Simulation summary

formula  space group  functional  result
MgPt$_{2}$Sn$_{2}$  Pmmn  r2SCAN+rVV10  volume of the unit cell 195.1 Å³; number of atoms in the cell 10
GdRu2GeSi  I4mm  DFT (PBEsol)  cell volume V 169.2 Å³; number of formula units Z 2